At the r²SCAN+U level, NaFe$_3$Pt$_2$O$_9$ (No. 193) shows a bulk modulus B$_0$ of 190 GPa.